Calculated properties

GGA-PBEsol gives lanthanum monoxide in #225 a total magnetic moment per atom of 0.00 μ_B/atom.
r²SCAN predicts that Ir2Ru in #139 has a calculated bandgap energy of 0.00 eV.
r²SCAN predicts that Sr2Ag5In5 in Pmmm has an interband contribution to ε2 at 0.5 eV of 61, an interband contribution to ε2 at 0.75 eV of 34, an interband contribution to ε2 at 1 eV of 21, an interband contribution to ε2 at 1.25 eV of 23, an interband contribution to ε2 at 1.5 eV of 20 and an interband contribution to ε2 at 2 eV of 20.
r²SCAN gives a (023)-oriented surface of Li3MoO4 in #59 a vacuum work function of 2.91 eV.
r²SCAN gives As2Li3Sm in #164 an energy separation between the two highest valence bands of 0.15 eV.
GW (G0W0@r2SCAN) gives wurtzite beryllium selenide a calculated bandgap energy of 4.84 eV. In experiments on BeSe (F-43m), the band gap is 4.2 eV.
r²SCAN predicts that C3P3Ta2Ti4 in #15 has a formation energy per atom of -1.09 eV atom⁻¹.
GGA-PBEsol predicts that S2SeTeZn4 in #8 (+1.2% uniaxial strain along [100]) has a min. optical phonon freq. at Γ (imag. as negative) of 48.74 cm^-1.
GGA-PBEsol predicts that Cu2NiSn4 in #12 has a density of states within about 0.2 eV of the Fermi energy of 0.351 states/eV per atom, a Hill shear modulus of 40.10 GPa, a Hill Young's modulus EH of 105.3 GPa, a Hill-averaged Poisson ratio of 0.313, a polycrystalline longitudinal sound velocity of 4.178 km/s and a shear sound speed (polycrystalline) of 2.180 km/s.
r²SCAN gives lead(II) phosphate in #15 a specific heat capacity at constant volume cV (T = 298 K) of 0.289 J g⁻¹ K⁻¹.
r2SCAN+rVV10 predicts that Ag2AlGaSe4 in #82 has a stiffness matrix element C11 of 80.3 GPa, a stiffness matrix element C12 of 54.6 GPa, a stiffness matrix element C13 of 52.6 GPa, a stiffness matrix element C33 of 66.3 GPa, a stiffness matrix element C44 of 15.4 GPa and a stiffness matrix element C66 of 26.1 GPa.
HSE gives Ag5Y in #216 a compression modulus of 82 GPa.
r²SCAN gives the 119Sn Mössbauer spectrum of Heusler ScNi2Sn in Fm-3m a tin isomer shift referenced to SnO2 or CaSnO3 of 1.29 mm/s and a quadrupole splitting (QS) at the Sn site of 0.00 mm/s.
r2SCAN+rVV10 predicts that Br3HoNY in #12 has an electron effective mass me* along the b direction of 0.79 m0, an effective electron mass at 14° to the a direction of 1.4 m0 and a me* at 14° from the ab-plane normal of 4.3 m0.
r2SCAN+rVV10 gives Bi4EuHg2Yb in #107 a Bader partial charge averaged over Eu sites of 1.29 e, a Bader partial charge averaged over Yb sites of 1.38 e, a Bader partial charge averaged over Hg sites of -0.49 e and a Bader partial charge averaged over Bi sites of -0.42 e.
r2SCAN with HSE06 band edges predicts that interstitial O (O_i) in lanthanum dititanate in #4 has a (-2/0) thermodynamic transition level above the valence band edge of 2.52 eV and a (-2/0) thermodynamic transition level below the conduction band edge of 1.97 eV.
r²SCAN gives the 119Sn Mössbauer spectrum of Pd12Sn3Si in P4/mmm a ⟨δ⟩ relative to CaSnO3 or SnO2 of 1.72 mm/s.
r²SCAN predicts that Bi2CaCr2 in #11 has a density ρ of 7.80 g/cm^3, a decomposition energy ΔEd (compound minus competing phases) of 83 meV atom⁻¹, a crystal binding energy relative to isolated atoms of 3.02 eV atom⁻¹ and a density of states at the Fermi energy of 0.21 per eV per atom.
MACE-MPA-0 (machine-learned potential) predicts that Al2CaMgZn2 in #164 has a min. optical phonon freq. at Γ (imag. as negative) of 72.57 cm^-1.
r²SCAN predicts that Al3AuTi2 in #166 has an absolute value of the nuclear quadrupole coupling constant of aluminum of 1.23 MHz and a highest pure quadrupole resonance frequency of aluminum of 0.342 MHz.
r2SCAN+rVV10 with HSE06 band edges predicts that I4/mmm WSi2(110) on R-3c Al2O3(01-12), fit 2 (remark: this method failed a lab check: a barrier's change between two metals on one substrate) has a Schottky barrier Φn of 3.40 eV and a Schottky barrier Φp of 4.80 eV.
r2SCAN+U+rVV10 gives Cl6PaTi in #12 a site-resolved magnetic moment (Pa) of 1.00 μ_B and a site-resolved magnetic moment (Ti) of 1.49 μ_B.
MS0 predicts that Y2LuAlO in P4/mmm (at 15 GPa) has a density of states within about 0.2 eV of the Fermi energy of 0.487 states/eV per atom.
r²SCAN gives L12 PdCu3 in Pm-3m a Bader partial charge averaged over Pd sites of -0.40 e and a Bader partial charge averaged over Cu sites of 0.13 e.